Q: What does r²SCAN+rVV10 give for Bi2Pd [I4/mmm]?
A: The unit cell volume is 148.3 Å³ and the number of atoms in the cell is 6.

Q: What does DFT (r2SCAN) give for RuGe2 [C2/m, no. 12]?
A: The unit cell volume is 192.5 Å³ and the number of atoms in the cell is 12.

Task: estimate the PET-OMat-S (machine-learned potential) result for Ca3STe2 [P63/mmc, no. 194].
Answer: cell volume 355.8 Å³, number of atoms in the cell 12 and volume per atom 29.65 Å³

Q: What does DFT-PBEsol give for Ba4Pb2Bi5 [P2/m, no. 10]?
A: The unit cell volume is 410.8 Å³ and the number of formula units Z is 1.